Within r²SCAN, Fe2Pd (Fd-3m) is found to have a second-order elastic constant C11 of 251 GPa, a second-order elastic constant C12 of 133 GPa and a second-order elastic constant C44 of 111 GPa.